Q: What does PET-OMAD-S (machine-learned potential) give for V₆C₃P (R3, No. 146)?
A: The unit cell volume (hexagonal axes) is 326.3 Å³ and the number of atoms in the cell is 30.

Task: estimate the r²SCAN result for V₅RuSi₂ (vanadium ruthenium silicide) (P4̄m2, No. 115).
Answer: unit cell volume 101.5 Å³ and number of formula units Z 1